DFT results

Sr$_{2}$Ni$_{9}$Ga (Cmmm) by DFT-r2SCAN → formation energy relative to the convex hull 51 meV atom⁻¹, energy of cohesion 4.10 eV per atom, Fermi-level density of states 0.75 per eV per atom, bare Sommerfeld coefficient 21.1 mJ/(mol K²), D$_{calc}$ 7.43 g/cc